Computed values

## orthorhombic Ag₃SbSe₄ in Pmn2₁
r2SCAN+rVV10 results
upper limit of the phonon spectrum: 250 cm-1
frequency of the highest longitudinal optical (LO) mode at the Γ point: 249 cm-1
first moment of the normalized phonon density of states: 113 cm-1
Debye temp. (from avg. phonon frequency): 216 K
largest gap in the phonon spectrum: 35 cm-1
vibrational zero-point energy: 21.0 meV per atom

## Zr12Co6In in Im-3
r²SCAN results
electric field gradient Vzz at Zr: -5.67 ×10²¹ V/m²
(Vxx − Vyy)/Vzz at the Zr site: 0.11
absolute value of the nuclear quadrupole coupling constant of zirconium: 24.2 MHz
highest pure quadrupole resonance frequency of zirconium: 7.23 MHz
electric field gradient Vzz at Co: -6.63 ×10²¹ V/m²
(Vxx − Vyy)/Vzz at the Co site: 0.91

## cubic Sc₄PSe₃ in Pm3̄m, (111) biaxial strain, ε = -1%
HSE03 results
lowest optical phonon frequency at Γ (imaginary shown as negative): 78.82 cm-1

## triclinic Ag₃FeF₈ in P1
r2SCAN+U results
elastic tensor component C45: -1.3 GPa
elastic tensor component C46: 2.0 GPa
elastic tensor component C56: 0.0 GPa

## cubic Mg₂Pd₆B in Fm3̄m
r²SCAN results
σ_abs/V for a small spherical nanoparticle in water at λ = 400–700 nm: 19 μm²/μm³
σ_abs/V for a small spherical nanoparticle in water at λ = 700–1350 nm: 3.6 μm²/μm³

## FrYCdS3 in Cmcm
r2SCAN+rVV10 results
calculated band gap Eg: 3.10 eV

## orthorhombic La₃ScO₆ in Amm2, neutral scandium-on-lanthanum antisite defect (Sc_{La}) (site 2 of 2), 30-atom host supercell, chemical potentials taken from the elemental phases
GGA-PBEsol results
E_form: 0.68 eV

## monoclinic K₂SrPuO₄ in P2/m
r2SCAN shifted to the HSE06 gap results
direct absorption edge (α = 1 μm⁻¹): 3.49 eV
calculated absorption onset energy minus bandgap: 0.13 eV
direct absorption edge (α = 10 μm⁻¹): 5.25 eV
coefficient of direct absorption for 589 nm light: 0.00 per μm
η_max of an ideal 0.5 μm thick solar cell (direct transitions only): 1.1 %

## CuMg6CoO8 in P4/mmm
r2SCAN+U results
Fermi-level DOS projected onto Cu 3d orbitals (per eV per Cu atom): 0.58
Fermi-level DOS projected onto Co 3d orbitals (per eV per Co atom): 0.015
Fermi-level DOS projected onto O 2p orbitals (per eV per O atom): 0.043

## MnPd2Pt8 in C2/m
r²SCAN results
size of the spin moment per manganese atom with spin-orbit interaction included: 4.02 Bohr magnetons

## trigonal Ca₂MgO₃ in P3̄m1, calcium vacancy (V_{Ca})
r2SCAN with HSE06 band edges results
zero-phonon transition energy for electron capture by the q = -1 defect: 4.18 eV
reorganisation energy λ for electron capture by a centre of charge -1: 1.20 eV
average vibrational quantum for electron capture by a centre of charge -1: 54 meV
lower bound on the HR factor for electron capture at charge -1: 22.2
classical nonradiative multiphonon (NMP) barrier for electron capture in charge state -1: 1.85 eV
photoluminescence peak energy for radiative recombination of a conduction-band electron with the defect in charge state -1: 2.98 eV

## Tb2CuGe4O12 in P-1, at 300 K
r²SCAN results
third- to second-order force ratio F3/F2 in percent at classical thermal displacements: 15
four-phonon scattering as a percentage of all scattering of heat-carrying phonons: 14
percentage contribution of tunneling to thermal conductivity: 9

## RhCu4Zn5 in P4/mmm
r²SCAN results
average volume per atom: 12.6 Å^3/atom

## monoclinic BaLaF₅ in C2/c
DD-r2SCANH+SOC results
calculated band gap Eg: 12.00 eV

## tetragonal Zr₂GaSb₃ in P4̄m2
r²SCAN results
formation energy per atom: -0.66 eV atom⁻¹

## rhombohedral HfNb(PO₄)₃ in R3c
r²SCAN results
elastic tensor component C11: 218 GPa
elastic tensor component C12: 110 GPa
elastic tensor component C13: 90.5 GPa
elastic tensor component C33: 79.7 GPa
elastic tensor component C44: 55.2 GPa
elastic tensor component C14: -13.9 GPa